Simulation summary

tetragonal NdBi2O4Br [P4/mmm], at T = 300 K; r²SCAN; lattice thermal conductivity: 6.2 W/mK; isotopically pure lattice thermal conductivity: 6.2 W/mK; κph with boundary scattering for 100 nm grains: 4.4 W/mK; phonon thermal diffusivity: 3.1 mm²/s; volumetric heat capacity at constant volume: 1.97 MJ/(m³ K); anharmonic phonon linewidth as a percentage of phonon frequency (weighted by heat capacity): 2.9